SnHPO₄ (space group No. 14), point defect V(O), on the 4e position, fractional coordinates 0.49, 0.08, 0.77
functional: DD-RSH-CAM
remark: further charges may be stable
(+2/0) charge transition level above the VBM: 2.19 eV
(+2/0) charge transition level below the CBM: 3.49 eV

ordered LaPt₄CuAl₀.₅Ga₁.₅ (space group No. 6)
functional: PET-OMat-S (machine-learned potential)
V/N: 17.8 Å³/atom

Sc3NbAl8 (space group R3m)
functional: DFT-r2SCAN
absorptive part of the interband relative permittivity at 3 eV: 16
absorptive part of the interband relative permittivity at 5 eV: 12

clinopyroxene MgGeO₃, conduction electrons
functional: HSE06 + SOC
Seebeck coefficient (1e+18 cm⁻³ doping, 600 K): -459 μV/K
Seebeck coefficient (1e+19 cm⁻³ doping, 600 K): -265 μV/K
Seebeck coefficient (1e+20 cm⁻³ doping, 600 K): -101 μV/K